formula, space group, system, theory, remark, result
Ca2Co5Ge4, Fmmm, -, r2SCAN meta-GGA, -, electric field gradient V_zz at Ca 1.63 ×10²¹ V/m²; (V_xx − V_yy)/V_zz at the Ca site 0.49; Ca NQCC (absolute value) 1.61 MHz; highest ν_NQR(Ca) 0.337 MHz; electric field gradient V_zz at Ge -10.7 ×10²¹ V/m²; (V_xx − V_yy)/V_zz at the Ge site 0.99
Tl2NiO4, Ima2, -, r2SCAN+U, -, electron mass parallel to the c-axis 0.12 mₑ; electron mass parallel to the b-axis 0.14 mₑ; electron effective mass along a 0.18 mₑ
NbCoCuAl, "F-43m, cubic", -, r2SCAN + spin-orbit coupling, -, magnetocrystalline anisotropy constant -0.35 MJ/m³; E_MCA -0.12 meV per magnetic atom
Pr3SiN3Se2, "R-3, rhombohedral", -, HSE06 hybrid DFT, 4f levels left out, calculated VBM–CBM gap 2.98 eV
CsAgH2Cl4, I222, -, r2SCAN+rVV10, -, energy above the convex hull 46 meV per atom; cohesion energy 2.79 eV per atom; ρ 3.17 g cm⁻³
CaPdAg2, Cmcm, -, r2SCAN meta-GGA, -, "unscreened free-carrier plasma energy ħω_p 4.73 eV; minimum principal-axis bare plasma energy ħω_p,min 4.24 eV; lowest plasmon energy 7.53 eV; plasmonic figure of merit −ε′/ε″ at 633 nm 0.73; α_s (opaque sample) 36 %; visible transmittance T_vis at a film thickness of 10 nm 44 %"
Y2GeMoO8, "I-4, tetragonal", -, r2SCAN meta-GGA, signs depend on the cell's orientation, Pockels tensor component r41 (electronic part) -0.66 pm/V; Pockels tensor component r63 (electronic part) -0.61 pm/V; Pockels tensor component r51 (electronic part) -0.28 pm/V; Pockels tensor component r13 (electronic part) -0.26 pm/V
MgLaCuGa, "F-43m, cubic", "Cd atom occupying a Mg lattice site, substitution level 1/8", GGA-PBEsol, -, ΔE_sub 0.05 eV
Cu2CdGeSe3S, "Cm, monoclinic", -, r2SCAN meta-GGA, -, fixed-lattice el-ph contribution to dE_g/dT at 300 K -0.02 meV/K; band gap ZPR at fixed lattice parameters -23 meV; vibrational correction to the static bandgap at 300 K without lattice expansion -21 meV
Zr4BiAs2P, P-6m2, -, r2SCAN meta-GGA, -, calculated VBM–CBM gap 0.00 eV
Sr3Sc2ZrO9, "P-3m1, trigonal", -, vdW-DF2, -, density of states within about 0.4 eV of the Fermi energy 0.761 states/eV per atom
Li3MnV(PO4)2F2, "P-1, triclinic", -, r2SCAN+U, -, electric field gradient V_zz at Mn 3.89 ×10²¹ V/m²; (V_xx − V_yy)/V_zz at the Mn site 0.55; Mn NQCC (absolute value) 31.0 MHz; highest ν_NQR(Mn) 8.83 MHz; electric field gradient V_zz at V 6.55 ×10²¹ V/m²; (V_xx − V_yy)/V_zz at the V site 1